{"compound": "InOCl (indium oxychloride)", "space_group": "Pmmn", "method": "r2SCAN+rVV10", "bulk modulus K [GPa]": 38}